DFT results

MgCd3TeS3 in P3m1
functional: r2SCAN+rVV10
volume of the unit cell: 212.7 Å³
number of formula units Z: 1

Ba2YPaO6 in C2/m
functional: r2SCAN meta-GGA
volume of the unit cell: 334.6 Å³
number of formula units Z: 2

HfGe2Si3N8 in Pm
functional: PET-OMat-S (machine-learned potential)
volume of the unit cell: 172.9 Å³
number of atoms in the cell: 14

Ni4Pt7Al in P-1
functional: r2SCAN meta-GGA
volume of the unit cell: 165.4 Å³
number of formula units Z: 1

La2Y4Sn3O2 in I4/mmm
functional: r2SCAN+rVV10
volume of the unit cell (22 atoms): 561.0 Å³

SrIr2Ge2 in I4/mmm
functional: optPBE-vdW
volume of the unit cell: 196.3 Å³
number of formula units Z: 2

Rb6AuI3Cl2 in C2/m
functional: r2SCAN+rVV10
volume of the unit cell (Z = 2): 1016 Å³
volume per atom: 42.32 Å³

KN3 in R-3m
functional: BLYP+D3(BJ)
volume of the unit cell (hexagonal axes, Z = 3): 238.4 Å³